Tl4SnSe4 (P21/c)
functional: r2SCAN+rVV10
minimum Sn–Se interatomic distance: 2.54 Å
minimum Tl–Se interatomic distance: 3.05 Å

B2 Ca1 Hf1 O6 (#167)
functional: MACE-MPA-0 (machine-learned potential)
lowest Γ-point phonon frequency excluding acoustic modes (imaginary reported as negative): 49.78 cm-1

Ga1 Sc1 Si1 Zn1 (#47)
functional: r2SCAN
density of states at the Fermi level: 0.38 per eV per atom

amorphous GeO2, F on O's site, mean over sites
functional: HSE06
remark: this method missed its lab check; a learned potential made the glass; often inside a band
E$_t$ − E$_V$, vertical transition 0 → -1: 5.44 eV
vertical charge transition level below the CBM, charge 0 to -1: -0.20 eV